Simulation summary

Within r2SCAN+rVV10, Cs2LaPuS4 (P2/m) is found to have a b-axis hole effective mass of 2.2 m₀, a hole eff. mass (2° from a) of 6.3 m₀ and a hole effective mass at 2° from the normal to the ab plane of 20 m₀. Within r2SCAN+D3(BJ)-ATM, MgCdHg2S4 (Pm) is found to have a formation enthalpy of -0.77 eV/atom. Within r2SCAN, Sr3CaZn4 (P4/mmm) is found to have a C11 of 49.5 GPa, a C12 of 19.6 GPa, a C13 of 19.1 GPa, a C33 of 51.7 GPa, a C44 of 21.5 GPa and a C66 of 24.8 GPa. TaNbPd2B2 (Amm2) was studied in r2SCAN, where its density of electronic states at εF equals 0.40 per eV per atom. A Te vacancy in AsInTeZn (R3m) (at the chemical potential limit most favorable to the defect) was studied in r2SCAN+rVV10 with HSE06 band edges (remark: further charges may be stable), where its formation energy E_f of the defect with charge +2 for a Fermi level at the top of the valence band equals 0.89 eV, its formation energy E_f of the defect with charge +1 for a Fermi level at the top of the valence band equals 1.61 eV and its formation energy E_f of the defect with charge 0 for a Fermi level at the top of the valence band equals 2.07 eV. CoAl2Cl8 (C2/c) was studied in r2SCAN+U+rVV10, where its antiferromagnetic transition temperature equals 0.54 K, its mean-field critical temperature equals 1.0 K and its Curie–Weiss temperature equals -1.3 K. Ag2BaF8Zn (P-1) was studied in r2SCAN, where its F_vib(50 K) equals 40 meV/atom, its F_vib(100 K) equals 36 meV/atom, its F_vib(200 K) equals 20 meV/atom, its F_vib(298 K) equals -7 meV/atom, its F_vib(600 K) equals -129 meV/atom and its F_vib(1000 K) equals -350 meV/atom. AcNiZn (P-6m2) was studied in r2SCAN, where its density of electronic states at εF equals 0.58 per eV per atom. Within r2SCAN+SOC, holes in As2CuGa3Te2 (P-4m2) (remark: The undoped crystal's own electrons and holes change the coefficient by 10 μV/K or more up to 10¹⁹ per cm³ at 600 K and up to 10¹⁹ at 900 K, and the second set's often at heavier doping and lower temperature too. Those values, of which some even have their sign reversed, hang on the gap, and on giving electrons and holes the same relaxation time. r2SCAN usually makes a gap too narrow. HSE06 gives these bands a gap of 0.80 eV) is found to have a Seebeck coefficient at 300 K and a carrier concentration of 1e+18 cm⁻³ of 359 μV/K, a Seebeck coefficient at 300 K and a carrier concentration of 1e+19 cm⁻³ of 206 μV/K, a Seebeck coefficient at 300 K and a carrier concentration of 1e+20 cm⁻³ of 111 μV/K and a Seebeck coefficient at 300 K and a carrier concentration of 1e+21 cm⁻³ of 57 μV/K. Within r2SCAN, Cu8LaMg3 (R3m) is found to have an unscreened free-electron (Drude) plasma energy of 3.57 eV, a smallest principal Drude plasma energy ħω_p of 3.06 eV, a lowest plasmon energy of 11.44 eV, a localised surface plasmon Q factor (−ε1/ε2) for 633 nm light of 0.90, an opaque-surface solar absorptance α_sol of 29 % and a luminous transmittance of a 10 nm thick film of 34 %. Within r2SCAN, hcp yttrium(III) hydride (10-10) (P63cm) (outermost layer H, subsurface YH, H and YH3, from the bulk band edges) is found to have a surface electron affinity χ of 2.76 eV. Within r2SCAN, IrMgTb4 (F-43m) is found to have a density of electronic states at εF of 0.77 per eV per atom.